Simulation summary

| Crystal | Symmetry | Functional | Volume [Å^3/atom] |
|---|---|---|---|
| HgInPuSb | Pmmm | r²SCAN+rVV10 | 24.8 |